DFT results

1L-HfSe2/W(100) interface | r2SCAN+rVV10 | unrelaxed work of separation: 1.91 J/m² | spacing: 2.38 Å | work function of the contact: 4.22 eV | change of vacuum level on adding the sheet: 0.586 eV
1L-SnS2/Ni(111) interface | r2SCAN+rVV10 (remark: the sheet didn't stay whole) | unrelaxed work of separation: 3.01 J/m² | spacing: 1.73 Å | work function of the contact: 5.00 eV | change of vacuum level on adding the sheet: 0.216 eV
1L-MoTe2/Mg(0001) interface | r2SCAN+rVV10 | unrelaxed work of separation: 0.371 J/m² | spacing: 3.11 Å | work function of the contact: 3.94 eV | change of vacuum level on adding the sheet: 0.236 eV
1L-ZrS3/W(110) interface | r2SCAN+rVV10 (remark: the sheet didn't stay whole) | unrelaxed work of separation: 4.28 J/m² | spacing: 1.89 Å | work function of the contact: 5.00 eV | change of vacuum level on adding the sheet: -0.276 eV
1L-SnS/Mo(110) interface | r2SCAN+rVV10 (remark: the sheet didn't stay whole) | unrelaxed work of separation: 4.405 J/m² | work function of the contact: 4.746 eV | change of vacuum level on adding the sheet: -0.392 eV
monolayer SnSe on Sb(0001) | r2SCAN+rVV10 | unrelaxed work of separation: 0.364 J/m² | spacing: 3.19 Å | work function of the contact: 4.16 eV | change of vacuum level on adding the sheet: -0.0114 eV
1L-GeSe/Sb(0001) interface | r2SCAN+rVV10 | unrelaxed work of separation: 0.344 J/m² | spacing: 3.25 Å | work function of the contact: 4.25 eV | change of vacuum level on adding the sheet: 0.0842 eV
monolayer BiOBr on CoSi2(111) | r2SCAN+rVV10 | unrelaxed work of separation: 0.262 J/m² | spacing: 3.302 Å | work function of the contact: 5.141 eV | change of vacuum level on adding the sheet: -0.282 eV
1L-MoS2/1T-TaS2 interface | r2SCAN+rVV10 | unrelaxed work of separation: 0.309 J/m² | spacing: 3.26 Å | work function of the contact: 5.20 eV
monolayer MoSe2 on Ga(010) | r2SCAN+rVV10 | unrelaxed work of separation: 0.546 J/m² | spacing: 2.71 Å | work function of the contact: 4.75 eV | change of vacuum level on adding the sheet: -0.267 eV
1L-GeSe/Cu3Au(111) interface | r2SCAN+rVV10 | unrelaxed work of separation: 1.073 J/m² | spacing: 2.558 Å | work function of the contact: 5.066 eV | change of vacuum level on adding the sheet: -0.539 eV
1L-BiOI/1T-TaS2 interface | r2SCAN+rVV10 | unrelaxed work of separation: 0.251 J/m² | spacing: 3.41 Å | work function of the contact: 5.20 eV
1L-InSe/RuAl(110) interface | r2SCAN+rVV10 (remark: the sheet didn't stay whole) | unrelaxed work of separation: 2.24 J/m² | spacing: 2.23 Å | work function of the contact: 4.83 eV | change of vacuum level on adding the sheet: 0.333 eV
1L-WSe2/Td-MoTe2 interface | r2SCAN+rVV10 | unrelaxed work of separation: 0.273 J/m² | spacing: 3.52 Å | work function of the contact: 4.64 eV | change of vacuum level on adding the sheet: 0.0379 eV
1L-ZrSe2/1T-TaS2 interface | r2SCAN+rVV10 | unrelaxed work of separation: 0.275 J/m² | spacing: 3.258 Å | work function of the contact: 5.179 eV
1L-MoSSe (Se side down)/Al(110) interface | r2SCAN+rVV10 | unrelaxed work of separation: 0.597 J/m² | spacing: 2.63 Å | work function of the contact: 4.10 eV
1L-Bi2Te3/Pt(110) interface | r2SCAN+rVV10 (remark: the sheet didn't stay whole) | unrelaxed work of separation: 3.49 J/m² | spacing: 1.58 Å | work function of the contact: 5.59 eV | change of vacuum level on adding the sheet: -0.844 eV